Crystal	Symmetry	System	Method	Remark	Result
KGeIO6	P312	-	r2SCAN shifted to the HSE06 gap	-	ordinary-ray index of refraction at a wavelength of 589 nm 1.78; nc(589 nm) 1.70
BaYCuSe3	P21/m	-	r2SCAN+rVV10	-	formation energy relative to the convex hull 36 meV atom⁻¹; cohesion energy 4.96 eV/atom; mass density 5.46 g/cm³
Ta3N5 (tritantalum pentanitride)	Cmcm	geometry: r2SCAN	HSE06 hybrid DFT	-	calculated band gap 2.26 eV
L21 MnCo2Sb	-	-	PBEsol+DMFT at 600 K with a fixed double counting	-	magnetic-ion PDOS normalized to the total DOS at the poorer DMFT gap edge (0 when the gap is absent or determined by a wide band) 0.00 %; DMFT average long-lived local moment per Mn atom 3.60 Bohr magnetons
W2La2O9	P-1	-	r2SCAN meta-GGA	-	hydrostatic bulk modulus 97.6 GPa
LiNa2BrI2	Cmcm	-	GGA-PBEsol	doubtful: the cell and its end members may not have kept one structure	Na3BrI2–Li3BrI2 mixing energy (I4/mmm endmembers as reference) 9.276 meV atom⁻¹
Co5V4Sb5	I-4	(100)-plane biaxial strain: +2%, cell clamped out of plane	r2SCAN meta-GGA	doubtful	me* 1.24 m0
Ru2FeTa	P4/mmm	-	r2SCAN meta-GGA	-	g(EF) 0.29 per eV per atom
La5O2NS4	C2/m	-	r2SCAN+SOC	-	thermoelectric power of the undoped crystal at 900 K with density-of-states scattering 74 μV K⁻¹
Al2GaP2As	P3m1	-	B3PW91	-	calculated Eg (direct) 2.563 eV
RbPt2S3	R-3m	O on S's site	r2SCAN with HSE06 band edges	-	(-/0) thermodynamic transition level above the valence band edge 2.13 eV; (-/0) thermodynamic transition level below the conduction band edge 0.04 eV
RuYO6Cl	P1	-	r2SCAN+rVV10	-	mass density 3.52 g/cm³; signed distance to the hull of all other phases (positive above) 66 meV atom⁻¹; cohesion energy 4.81 eV/atom